Simulation summary

hcp metallic silver
functional: r²SCAN
remark: without LO-TO splitting
highest zone-center phonon: 161 cm-1

NiCuF$_{5}$ (0 0 1) [P$\bar{1}$, triclinic], half a layer of NiF termination above F
functional: r²SCAN
work function: 7.12 eV